Sn6SiC3 in R3m by vdW-DF2 => conventional cell volume (hexagonal axes) 734.0 Å³, number of atoms in the cell 30, volume per atom 24.47 Å³
Mn3GeO6 in R3 by r2SCAN+U => volume of the unit cell (hexagonal axes, Z = 3) 311.7 Å³
Zr3CP in Cmcm by PET-MAD-S 1.6 (machine-learned potential) => unit-cell volume 333.0 Å³, number of atoms in the cell 20, volume per atom 16.65 Å³
Li₂Na₂O₄Rh in C2/m by r2SCAN => cell volume V 197.6 Å³, number of atoms in the cell 18